Computed values

Y2FeNi [P4/mmm]; PBEsol+DMFT; Sommerfeld parameter γ: 34.100 mJ/(mol K²)